Crystal, Space group, Theory, Unit cell volume (16 atoms) [Å³], Volume per atom [Å³]
tetragonal MgBeGe₂P₄, I4̄, PET-OMat-S (machine-learned potential), 321.7, 20.10